formula	space group	method	result
Sr3MgZn3	Cmcm	DFT (r2SCAN)	elastic constant (C11) 42.1 GPa; elastic constant (C12) 25.8 GPa; elastic constant (C13) 27.8 GPa; elastic constant (C22) 40.5 GPa; elastic constant (C23) 17.5 GPa; elastic constant (C33) 36.2 GPa
CaMg3GeN4	Cm	DFT (r2SCAN)	elastic constant (C11) 198 GPa; elastic constant (C12) 67.6 GPa; elastic constant (C13) 91.0 GPa; elastic constant (C22) 253 GPa; elastic constant (C23) 56.9 GPa; elastic constant (C33) 201 GPa
NH4V3O7	P-1	r2SCAN+U+rVV10	elastic constant (C45) 1.6 GPa; elastic constant (C46) 0.6 GPa; elastic constant (C56) -5.3 GPa